Computed values

MgN2O6(111) surface in Pa-3, 3 O termination above N3O3 by r2SCAN meta-GGA -> surface formation energy 0.28 J/m^2